Simulation summary

* In₂Y₃Zn₄ in C2/m, No. 12: r²SCAN average Bader volume of Y 17.1 Å3, average Bader volume of Zn 21.7 Å3, average Bader volume of In 28.7 Å3
* Ca₆GaZn₅ in C2/m, No. 12, substitutional magnesium impurity at the zinc site (site 2 of 3), 1 in 15: HSE06 mean density of states in a window of roughly ±0.4 eV centred on EF 0.512 states/eV per atom
* Bi₃SeTe₂ in P3̄m1, No. 164: rev-vdW-DF2 formation energy from the elements -0.24 eV/atom
* Ru₂Ta₃W in P4/mmm, No. 123: r²SCAN interband ε2 averaged over 800–2500 nm 38
* K3LiRhO4 in C2/c: r²SCAN energy above the ground-state hull 0.0 meV atom⁻¹, atomisation energy per atom 3.78 eV/atom, ρ 3.34 g/cm^3
* Pd in I4/mmm, No. 139: r²SCAN calculated bandgap energy 0.00 eV [experiment: Pd (Fm-3m): band gap 0 eV (a metal, no gap)]
* Pt₃Zn₇ in C2/m, No. 12: r²SCAN unscreened Drude plasma frequency ħω_p 6.97 eV, unscreened plasma energy (minimum over polarisation directions) 6.52 eV, lowest volume plasmon energy Ep 15.30 eV, LSPR quality factor −ε′/ε″ (λ = 633 nm) 1.1, fraction of incident sunlight absorbed by an opaque specimen 27 %, luminous transmittance T_lum for a 10 nm thin film 36 %
* Cl₆Cs₂Nb in I4/mmm, No. 139: r2SCAN+rVV10 formation energy from the elements -2.06 eV/atom [experiment: Cl6Cs2Nb (Fm-3m): formation enthalpy -1663 kJ/mol]